Calculations on Sc4S4TeSe in Imm2 with r²SCAN yield a unit cell volume of 638.9 Å³, a number of formula units Z of 2 and a volume per atom of 31.95 Å³.
Calculations on SnPbCdSe₂Te in #44 with HSE12s yield a unit cell volume (12 atoms) of 340.0 Å³.
Calculations on CrTaTi in #74 with GGA-PBEsol yield a unit cell volume (Z = 4) of 178.7 Å³.
Calculations on BiHfSrNaO₆ in #216 with GGA-PBEsol yield a unit cell volume of 554.3 Å³ and a number of atoms in the cell of 40.
Calculations on CuHf₂H₂ in #139 with HSE (remark: doubtful: it relaxed to a cell whose proportions differ from the given one's by over 8%) yield a unit cell volume (Z = 2) of 120.7 Å³ and a volume per atom of 12.07 Å³.
With rVV10, we obtain for SnZrSSe₃ in #8 a unit cell volume (Z = 2) of 311.1 Å³.
Calculations on Sr₄H₂O₃ in #166 with r²SCAN yield a unit cell volume (hexagonal axes, 27 atoms) of 443.9 Å³.
Calculations on monoclinic CoSb2 in P21/c with DFT-LDA yield a unit cell volume (Z = 4) of 233.5 Å³.
Calculations on YFeC2 in Amm2 with SevenNet-0 (machine-learned potential) yield a unit cell volume (Z = 2) of 98.68 Å³.
With GGA-PBEsol, we obtain for Zn₄MgS₄Te in #160 a unit cell volume (hexagonal axes) of 645.4 Å³, a number of formula units Z of 3 and a volume per atom of 21.51 Å³.
Calculations on Hg₂SnMg₂Se₅ in #160 with r²SCAN yield a unit cell volume (hexagonal axes, Z = 3) of 694.7 Å³.
With r²SCAN, we obtain for FeAlN2 in Pna21 a unit cell volume of 173.9 Å³, a number of formula units Z of 4 and a volume per atom of 10.87 Å³.
Calculations on Ga₃PO₇ in #160 with GGA-PBEsol yield a unit cell volume (hexagonal axes) of 366.8 Å³, a number of atoms in the cell of 33 and a volume per atom of 11.12 Å³.
Calculations on Chevrel-phase Mo₃Te₄ with r2SCAN0 yield a unit cell volume (hexagonal axes, Z = 6) of 1087 Å³.
With GFN1-xTB (tight binding), we obtain for In2PAs in I-42d a unit cell volume of 435.9 Å³, a number of formula units Z of 4 and a volume per atom of 27.24 Å³.
With GGA-PBEsol, we obtain for AgCu3O2 in R-3m a unit cell volume (hexagonal axes) of 247.9 Å³ and a number of formula units Z of 3.
With MACE-MPA-0 (machine-learned potential), we obtain for ordered Sn₀.₄Si₀.₆ in #44 a unit cell volume of 516.7 Å³ and a number of atoms in the cell of 20.
Calculations on Mo₃BaTe₃ in #176 with r2SCAN+rVV10 yield a unit cell volume (Z = 2) of 363.2 Å³ and a volume per atom of 25.94 Å³.
With GGA-PBEsol, we obtain for NiAs-type VP in P63/mmc a unit cell volume of 52.00 Å³ and a number of formula units Z of 2.
With r2SCAN+D3, we obtain for skutterudite IrAs₃ a unit cell volume of 609.3 Å³ and a number of atoms in the cell of 32.
With r2SCAN+D3(BJ)-ATM, we obtain for double perovskite InNaCs₂Br₆ a unit cell volume (Z = 4) of 1367 Å³.
Calculations on MoSnW₂S₈ in #25 with r2SCAN+D3(BJ)-ATM yield a unit cell volume (12 atoms) of 232.8 Å³ and a volume per atom of 19.40 Å³.
Calculations on Y3AlAs4 in R3m with GGA-PBEsol yield a unit cell volume (hexagonal axes) of 721.2 Å³ and a number of formula units Z of 3.
Calculations on Al₄Ga₂N₃As₃ in #156 with optB88-vdW yield a unit cell volume of 204.6 Å³ and a number of atoms in the cell of 12.
With GGA-PBEsol, we obtain for vacancy-ordered double perovskite SnRb₂Cl₆ a unit cell volume of 1031 Å³, a number of atoms in the cell of 36 and a volume per atom of 28.65 Å³.
With PET-MAD-S 1.6 (machine-learned potential), we obtain for PbSrBa₂Te₃S in #6 a unit cell volume (Z = 1) of 299.4 Å³.
With r2SCAN+rVV10, we obtain for Ge₂WO₆ in #65 a unit cell volume of 358.9 Å³ and a number of atoms in the cell of 36.
Calculations on InGeGaTe₃ in #42 with DFT-LDA yield a unit cell volume (Z = 4) of 633.1 Å³.
With GGA-PBEsol, we obtain for InPd in #166 a unit cell volume (hexagonal axes) of 106.4 Å³ and a number of formula units Z of 3.
With GGA-PBEsol, we obtain for Al₂Co in #70 a unit cell volume (48 atoms) of 648.9 Å³.
Calculations on HgCsSiTe₃ in #12 with GGA-PBEsol yield a unit cell volume (Z = 4) of 868.8 Å³.
Calculations on MgSeO₄ in #63 with PET-OMat-S (machine-learned potential) yield a unit cell volume (Z = 4) of 306.3 Å³.